Simulation summary

crystal, symmetry, theory, remark, result
VAgZn2, P4/mmm, DFT-PBEsol, -, cell volume V 56.65 Å³; number of formula units Z 1
CoRh7, Fm-3m, DFT-PBEsol, not the ground state, cell volume (32 atoms) 423.4 Å³
Y3InTe, P21/m, r²SCAN+rVV10, -, volume of the conventional unit cell (10 atoms) 294.2 Å³; volume per atom 29.42 Å³
KPtF3, Pm-3m, AM05, -, cell volume 80.83 Å³; number of atoms in the cell 5
In3Al2AsN2P2, Cm, hybrid DFT (HSE06), -, unit cell volume (Z = 2) 382.9 Å³
ZnPb2SnS4, C2/m, DFT (r2SCAN), doubtful: it relaxed to a cell whose proportions differ from the given one's by over 8%, cell volume V (Z = 2) 396.3 Å³; volume per atom 24.77 Å³
BiPaHfO6, C2/m, DFT (r2SCAN), -, unit cell volume 459.4 Å³; number of formula units Z 4
Hg2SSe, R3m, PET-OMAD-S (machine-learned potential), -, cell volume V (hexagonal axes) 324.4 Å³; number of formula units Z 3
LiTl2GaF6, Fm-3m, DFT-PBE, -, conventional cell volume (40 atoms) 588.8 Å³; volume per atom 14.72 Å³
TiAuB, Cmcm, DFT (r2SCAN), -, volume of the conventional unit cell (12 atoms) 151.2 Å³
HfTa3Sb4, R3, r²SCAN+SOC, -, "cell volume (hexagonal axes, Z = 3) 488.1 Å³"
KRb2Ag3Sb2, R-3m, r²SCAN+D3(BJ), -, "cell volume (hexagonal axes, 24 atoms) 772.8 Å³"